First-principles data

Boltzmann equation in r2SCAN+rVV10 run on trigonal Sb6Te2Se (P-3m1), temperature: 300 finished: mean relative phonon linewidth at 300 K (dispersion-corrected r2SCAN) = 1.9 %, relative coherence contribution to the lattice thermal conductivity at 300 K (BTE, r2SCAN) = 2.66 %